Calculations on tetragonal KRhAs (space group #129) with rev-vdW-DF2 yield a unit cell volume (Z = 2) of 164.3 Å³.

Calculations on GeSiC2 (space group P-6m2) with DFT (LDA) yield a unit cell volume of 57.65 Å³, a number of formula units Z of 1 and a volume per atom of 14.41 Å³.

Calculations on orthorhombic BPS4 (space group #23) with r2SCANh yield a unit cell volume of 286.4 Å³ and a number of formula units Z of 2.

Calculations on cubic Sc2IrCu (space group #225) with vdW-DF3-opt1 yield a unit cell volume (Z = 4) of 261.9 Å³.

With DFT (r2SCAN), we obtain for orthorhombic Zr6Ni6TlPb5 (space group #21) a unit cell volume (36 atoms) of 713.5 Å³ and a volume per atom of 19.82 Å³.

Calculations on orthorhombic Li2VBr2Cl2 (space group #65) with DFT (r2SCAN) yield a unit cell volume (14 atoms) of 295.3 Å³.

With DFT (PBE), we obtain for orthorhombic Mo3Co2Si3 (space group #63) a unit cell volume (32 atoms) of 420.0 Å³.

With N12, we obtain for rhombohedral CdZn3Se2Te2 (space group #160) a unit cell volume (hexagonal axes) of 643.6 Å³ and a number of formula units Z of 3.

Calculations on tetragonal In2NpCl6 (space group #136) with r2SCAN+rVV10 yield a unit cell volume of 625.0 Å³ and a number of formula units Z of 2.

Calculations on tetragonal NaAuF4 (space group #140) with DFT (PBEsol) yield a unit cell volume (24 atoms) of 334.3 Å³.

With hybrid DFT (HSE06), we obtain for orthorhombic Cs3NbSe4 (space group #62) a unit cell volume of 1317 Å³ and a number of formula units Z of 4.

Calculations on La2TiN2Se2 (space group I4/mmm) with PET-OMAD-S (machine-learned potential) yield a unit cell volume of 258.8 Å³, a number of atoms in the cell of 14 and a volume per atom of 18.48 Å³.

With OFR2, we obtain for orthorhombic Pd2Al (space group #62) a unit cell volume of 170.0 Å³ and a number of formula units Z of 4.

With hybrid DFT (HSE06), we obtain for rhombohedral Ca3W2O9 (space group #166) a unit cell volume (hexagonal axes) of 503.9 Å³ and a number of atoms in the cell of 42.

Calculations on orthorhombic Ac4GaCl5 (space group #71) with r2SCAN+rVV10 yield a unit cell volume (Z = 2) of 660.2 Å³.

With r2SCAN+D4, we obtain for tetragonal SrCu2O2 (space group #141) a unit cell volume (20 atoms) of 288.4 Å³.

Calculations on trigonal HfTaN2 (space group #164) with DFT (PBE) yield a unit cell volume of 46.08 Å³ and a number of atoms in the cell of 4.

Calculations on orthorhombic TaGe2 (space group #70) with DFT (PBEsol) yield a unit cell volume (24 atoms) of 382.6 Å³ and a volume per atom of 15.94 Å³.

With PBE0, we obtain for monoclinic Ba3Sr2Ti5O15 (space group #12) a unit cell volume of 613.5 Å³ and a number of formula units Z of 2.

Calculations on Al3SiCN3 (space group P3m1) with DFT (r2SCAN) yield a unit cell volume of 83.20 Å³, a number of atoms in the cell of 8 and a volume per atom of 10.40 Å³.

Calculations on LaCo2Ga (space group Pmma) with DFT (r2SCAN) yield a unit cell volume of 146.6 Å³ and a number of atoms in the cell of 8.

With DFT (PBEsol), we obtain for cubic RuSi2 (space group #225) a unit cell volume (12 atoms) of 180.1 Å³.

Calculations on orthorhombic MoIr2Co (space group #63) with DFT (r2SCAN) yield a unit cell volume of 215.7 Å³ and a number of formula units Z of 4.

With PET-OMAD-S (machine-learned potential), we obtain for TaSiC2 (space group P3m1) a unit cell volume (8 atoms) of 97.73 Å³.

Calculations on monoclinic SnCd6SeTe6 (space group #8) with PET-OMAD-S (machine-learned potential) (remark: doubtful) yield a unit cell volume of 748.8 Å³ and a number of formula units Z of 2.

With DFT (r2SCAN), we obtain for orthorhombic Sc3TiN4 (space group #65) a unit cell volume of 172.6 Å³ and a number of atoms in the cell of 16.

Calculations on monoclinic Na2YScTe4 (space group #10) with r2SCAN+rVV10 yield a unit cell volume of 238.5 Å³ and a number of formula units Z of 1.

With DFT (PBEsol), we obtain for orthorhombic La2Te3 (space group #70) a unit cell volume (80 atoms) of 3187 Å³.

With DFT (r2SCAN), we obtain for orthorhombic MgSc2S4 (space group #74) a unit cell volume of 566.4 Å³ and a number of formula units Z of 4.

Calculations on trigonal InGa3Sb2As2 (space group #156) with DFT (PBEsol) yield a unit cell volume of 216.3 Å³ and a number of formula units Z of 1.

Calculations on cristobalite-type BPO4 (space group #82) with HSEsol yield a unit cell volume (12 atoms) of 125.6 Å³.

With revPBE, we obtain for B2 ScRu a unit cell volume of 33.72 Å³ and a number of formula units Z of 1.